First-principles data

Crystal & Symmetry & Theory & Remark & Net moment per formula unit [μB] \\
\hline
Ba$_3$FeN$_3$ & P6$_3$/m & r2SCAN & - & 0.00 \\
Cu$_4$CrFeSn$_2$S$_8$ & I$\bar{4}$m2 & HSE06 & another spin order may be lower & 8.0 \\
TiTaN & P3m1 & PBEsol & - & 0.00 \\
Mg$_2$ZnSeS$_2$ & Cmc2$_1$ & r2SCAN+rVV10 & - & 0.00 \\
TaFeRuZn & F$\bar{4}$3m & r2SCAN & - & 0.00 \\
CrZr3O9 & P-3 & r2SCAN+rVV10 & - & 0.00 \\
BaCrTeO$_6$ & C2 & r2SCAN & - & 0.00 \\
Ga$_4$ON$_3$ & P$\bar{4}$3m & r2SCAN & - & 0.00 \\
CaYAl$_4$ & F$\bar{4}$3m & r2SCAN & - & 0.00 \\
Ni$_3$As$_2$ & Imm2 & r2SCAN+rVV10 & - & 0.00 \\
La$_2$Cu$_2$I & P$\bar{6}$m2 & PBE & - & 0.00 \\
Li$_8$O$_3$ & I4/mmm & r2SCAN & - & 0.00 \\
FeCo3Ga2 & Cmmm & LDA (VWN) & another spin order may be lower & 5.05 \\
NiPdGe & P-62m & r2SCAN & - & 0.00 \\
Y$_4$CoPd$_3$ & Pmm2 & r2SCAN & - & 0.00 \\
Sc$_2$Mn & I4/mmm & r2SCAN & - & 2.18 \\